As2ZnZr6 (P-62m, #189)
functional: r2SCAN
average imaginary part of the interband relative permittivity (800–2500 nm): 27